{"compound": "AlInSr2S5", "space_group": "Cmc21, no. 36", "system": "hole carriers", "method": "HSE06+SOC", "Seebeck coefficient at 600 K (doping 1e+18 per cm³) [μV/K]": 769, "Seebeck coefficient at 600 K (doping 1e+19 per cm³) [μV/K]": 571, "Seebeck coefficient at 600 K (doping 1e+20 per cm³) [μV/K]": 374, "Seebeck coefficient at 600 K (doping 1e+21 per cm³) [μV/K]": 185}